Computed values

compound & space group & case & functional & density of states N(E) averaged over approximately E$_{F}$ ± 0.4 eV [states/eV per atom] \\
\hline
TaSi$_{2}$ & P3$_{2}$12 & $\mathrm{Mg_{Ta}}$ center, 1/9 substitution & HISS & 0.212 \\